First-principles data

Within r2SCAN and r2SCAN+rVV10, CdTl₂GeTe₄ [I-42m, #121] is found to have a highest polar longitudinal frequency of 225 cm-1.
Li3SrMnN3 [R-3] was studied in r2SCAN and HSE06, where its highest polar longitudinal frequency equals 835 cm-1.
thallium(I) metaphosphate [P2₁/c, #14] was studied in DFT (r2SCAN), where its highest polar longitudinal frequency equals 1296 cm-1.
LiZnAsO4·H2O [Pna21] was studied in DFT (r2SCAN), where its highest polar longitudinal frequency equals 3704 cm-1.
Within r2SCAN and HSE06, KGdC₂O₆ [C2/c, #15] is found to have a highest polar longitudinal frequency of 1650 cm-1.
PbTm2Se4 [Pnma] was studied in r2SCAN and r2SCAN+rVV10, where its highest polar longitudinal frequency equals 224 cm-1.
the potassium copper selenide KCuSe [P6₃/mmc, #194] was studied in DFT (r2SCAN), where its highest polar longitudinal frequency equals 211 cm-1.
Within r2SCAN and PBEsol+U, the iron molybdenum sulfide FeMo₃S₄ [P-1, #2] is found to have a highest polar longitudinal frequency of 408 cm-1.
monopotassium cyanamide [P2₁2₁2₁, #19] was studied in r2SCAN and r2SCAN+rVV10, where its highest polar longitudinal frequency equals 3309 cm-1.
Within r2SCAN and r2SCAN+rVV10, ZnCuAgSiTe₄ [I-4, #82] is found to have a highest polar longitudinal frequency of 351 cm-1.
Within DFT (r2SCAN), the lithium ytterbium chloride LiYb₂Cl₅ [C2/c, #15] is found to have a highest polar longitudinal frequency of 340 cm-1.
Within DFT (r2SCAN), HfLaSbO₆ [P312, #149] is found to have a highest polar longitudinal frequency of 683 cm-1.
Within r2SCAN+U and HSE06, CsVO₅P [P2₁2₁2₁, #19] is found to have a highest polar longitudinal frequency of 1169 cm-1.
the calcium indium oxide Ca₂In₂O₅ [Pnma, #62] was studied in DFT (r2SCAN), where its highest polar longitudinal frequency equals 646 cm-1.
Measurements on ZnS (sphalerite, F-43m) find a zone-centre LO phonon of 355 cm⁻¹. zinc monosulfide [P3m1, #156] was studied in DFT (r2SCAN), where its highest polar longitudinal frequency equals 343 cm-1.
Within DFT (r2SCAN), the yttrium tungsten nitride YWN₃ [Pmc2₁, #26] is found to have a highest polar longitudinal frequency of 982 cm-1.
Within DFT (r2SCAN), Bi₂Ge₂O₇ [C2/m, #12] is found to have a highest polar longitudinal frequency of 946 cm-1.
Ga₄HgAs₄Se [R3m, #160] was studied in r2SCAN and r2SCAN+rVV10, where its highest polar longitudinal frequency equals 283 cm-1.
Within DFT (r2SCAN), Pb₂As₃O₆Br [P2₁/m, #11] is found to have a highest polar longitudinal frequency of 784 cm-1.
the silver magnesium tin telluride Ag₂MgSnTe₄ [I-4, #82] was studied in r2SCAN and r2SCAN+rVV10, where its highest polar longitudinal frequency equals 261 cm-1.
BaSrMg2F8 [I-4] was studied in DFT (r2SCAN), where its highest polar longitudinal frequency equals 599 cm-1.
Within r2SCAN and r2SCAN+rVV10, GeSbSe [C2/m, #12] is found to have a highest polar longitudinal frequency of 284 cm-1.
dibismuth trimolybdenum dodecaoxide [C2/c, #15] was studied in DFT (r2SCAN), where its highest polar longitudinal frequency equals 964 cm-1.
MoEuO₄F [P2₁/c, #14] was studied in r2SCAN and HSE06, where its highest polar longitudinal frequency equals 990 cm-1.
Ba2WO3F4 [Cc] was studied in DFT (r2SCAN), where its highest polar longitudinal frequency equals 975 cm-1.
BaV₂P₄O₁₄ [P-1, #2] was studied in r2SCAN+U and HSE06, where its highest polar longitudinal frequency equals 1280 cm-1.
trigonal diyttrium dioxide sulfide was studied in DFT (r2SCAN), where its highest polar longitudinal frequency equals 570 cm-1.
Within DFT (r2SCAN), Ba2H3Br [P-3m1] is found to have a highest polar longitudinal frequency of 996 cm-1.
CaAl4O7 [C2/c] was studied in DFT (r2SCAN), where its highest polar longitudinal frequency equals 1007 cm-1.
MgRuF6 [P-31c] was studied in r2SCAN and HSE06, where its highest polar longitudinal frequency equals 698 cm-1.
Within DFT (r2SCAN), strontium dioxide [Pnma, #62] is found to have a highest polar longitudinal frequency of 884 cm-1.
Within DFT (r2SCAN), SrLa2WO7 [P21/c] is found to have a highest polar longitudinal frequency of 795 cm-1.